monoclinic SiOSe (P21/c) by DFT-r2SCAN → density 3.03 g/cm³, energy above competing phases 77 meV/atom, cohesive energy 5.03 eV/atom
monoclinic Cu2ZnGeTe2S2 (C2) by DFT-r2SCAN (remark: without LO-TO splitting) → highest zone-center phonon 328 cm⁻¹
SmNi2As2 (P4/nmm) by DFT-r2SCAN → shear modulus 55.4 GPa, Young's modulus 146 GPa, Poisson ratio 0.32, density 8.55 g/cm³, hydrostatic bulk modulus 132 GPa, universal anisotropy index 0.14
monoclinic SnV2O6 (C2/m) by r2SCAN+U and HSE06 → highest polar longitudinal frequency 933 cm-1